Formula, Space group, Method, Remark, Energy per atom referenced to the Cmc21 atomic arrangement [meV per atom]
NaSnBr3 (sodium tin tribromide), #1, PET-MAD-S 1.6 (machine-learned potential), doubtful: it includes the strain energy of another functional's geometry, -1.662